cubic Fe1 Ge1 Ru1 V1 (#216) was studied in r2SCAN with spin–orbit coupling, where its μ_orb of Ru (spins ∥ a) equals 0.002 μ_B.